DFT results

r²SCAN predicts that Ra2CmTaO6 (space group Fm-3m, cubic) has an electron effective mass of 0.57 m₀.
rVV10 predicts that C7H5BrO2 (space group P21) has an electron effective mass of 4.14 m₀.